DFT results

r2SCAN predicts that Ga1 Mn4 V1 [No. 12] has a plasma energy of 3.22 eV, a Fermi-surface rms average of v<sub>F</sub> of 3.48 ×10⁵ m/s, a ρ·λ of 17.9 ×10⁻¹⁶ Ω m², a smallest intraband plasma frequency of 2.19 eV, a max. plasma freq. of 3.76 eV and a product of resistivity and electron mean free path along the most favourable axis of 14.5 ×10⁻¹⁶ Ω m². r2SCAN gives a random alloy of RhAl0.75Mn0.25 [Pm-3m] an alloy mixing energy E<sub>mix</sub> of -37.5 meV/atom, a mixing enthalpy interaction parameter of -0.400 eV per shared site, a volumetric mass density of 8.48 g/cm^3 and an excess volume relative to Vegard's law of 0.1 %. r²SCAN+rVV10 predicts that Bi1 Sc1 Se1 [No. 129] (remark: metallic, and in good metals electrons carry most of the heat) has a ratio of bulk modulus to shear modulus of 1.57, a P-wave velocity V<sub>P</sub> of 3.74 km/s, a shear-wave speed c<sub>s</sub> of 2.19 km/s, a mean sound velocity v<sub>m</sub> of 2.43 km/s, a Θ<sub>D</sub> of 247 K and a theoretical minimum κ<sub>L</sub> of 0.53 W/m·K. r2SCAN gives MnCoGe [Pnma] a ΔE<sub>f</sub> of -0.2 eV atom⁻¹. r²SCAN+U gives the Ca1 Fe2 O24 P6 Sb2 (10-14) surface [No. 148] (top layer a half layer of O, then 2 O and FeSb, from the bulk band edges) a surface ionization energy of 8.1 eV. r2SCAN gives Cu4 Hf7 S16 [No. 160] a mean net atomic charge of Cu from Bader analysis of 0.60 e, a mean net atomic charge of Hf from Bader analysis of 2.23 e and a mean net atomic charge of S from Bader analysis of -1.12 e. r2SCAN predicts that the 193Ir Mössbauer spectrum of Hf1 Ir6 Ti1 [No. 123] has a mean isomer shift δ with respect to metallic iridium of 0.65 mm/s. vdW-DF3-opt2 gives Al1 As3 Bi3 In5 [No. 156] a ΔE<sub>f</sub> of 0.0 eV atom⁻¹.